According to r2SCAN, VFe4 (P42/m) has a vanadium site moment of -1.72 μB.
According to r2SCAN, cubic Co2NbGa (Fm-3m, no. 225) has a cobalt site moment of 1.18 μB and a niobium site moment of -0.11 μB.
At the r²SCAN+U+rVV10 level, trigonal KNaMoBr6 (P-31c, no. 163) shows a molybdenum site moment of 1.64 μB.
At the r2SCAN level, TlNiCrS3 (P21/m) shows a nickel site moment of -1.08 μB and a chromium site moment of 2.68 μB.
At the r²SCAN+rVV10 level, trigonal NaCrPo2 (P-3m1, no. 164) shows a chromium site moment of 3.39 μB and a polonium site moment of -0.17 μB.
At the r²SCAN+U level, Sr2CrSnO6 (C2/m) shows a chromium site moment of 1.69 μB.
At the r²SCAN+U level, tetragonal K3MnBrF6 (P4/mbm, no. 127) shows a manganese site moment of 2.51 μB.
According to r2SCAN, tetragonal MnNi14As (P4/mmm, no. 123) has a manganese site moment of 3.55 μB and an arsenic site moment of 0.04 μB.
At the r²SCAN+U+rVV10 level, rhombohedral MnTiF6·6H2O (R-3, no. 148) shows a manganese site moment of 4.30 μB.
At the r2SCAN level, NiPt3Ga (Cmcm) shows a nickel site moment of 0.88 μB.
At the r²SCAN+rVV10 level, Rb2Ce2PuS6 (C2/m) shows a cerium site moment of 0.64 μB and a plutonium site moment of 4.60 μB.
According to r2SCAN, tetragonal MnFeZn2 (I4/mmm, no. 139) has a manganese site moment of 3.51 μB, an iron site moment of 2.65 μB and a zinc site moment of -0.10 μB.
At the r²SCAN+U level, tetragonal Ca3Cu2V3O12 (I41/acd, no. 142) shows a copper site moment of 0.43 μB.
At the r²SCAN+U level, monoclinic Ba2YMoO6 (P21/c, no. 14) shows a molybdenum site moment of 0.53 μB.
At the r2SCAN level, Ni6RhGe (C2/m) shows a rhodium site moment of 0.76 μB.
At the r²SCAN+U level, monoclinic Cs2CeTa2O7 (C2/m, no. 12) shows a cerium site moment of 1.11 μB.
According to r2SCAN, MnRuZn2 (P4/mmm) has a manganese site moment of 3.83 μB and a ruthenium site moment of 0.66 μB.
According to r2SCAN, Zr2FeZn (P4/mmm) has a zirconium site moment of -0.45 μB, an iron site moment of 2.06 μB and a zinc site moment of -0.04 μB.
At the r²SCAN+rVV10 level, orthorhombic Cs2KPtO2 (Pnnm, no. 58) shows a platinum site moment of 0.41 μB and an oxygen site moment of 0.20 μB.
At the r²SCAN+U level, RbBaVF6 (P3m1) shows a vanadium site moment of 1.53 μB.
At the r2SCAN level, orthorhombic CoPd2 (Immm, no. 71) shows a cobalt site moment of 2.28 μB and a palladium site moment of 0.30 μB.
At the r²SCAN+U level, cubic Cs2LiNpCl6 (Fm-3m, no. 225) shows a neptunium site moment of 3.69 μB.
At the r2SCAN level, tetragonal Mn4Fe2SnSi (P-4m2, no. 115) shows a tin site moment of 0.05 μB.
At the r²SCAN+rVV10 level, orthorhombic Rb5Te2Cl2 (Cmce, no. 64) shows a tellurium site moment of 0.33 μB.